Computed values

We ran DFT (r2SCAN) on Hf5Zn4 (space group I4/mmm, No. 139) and found that its magnetic moment per formula unit is 0.00 μB.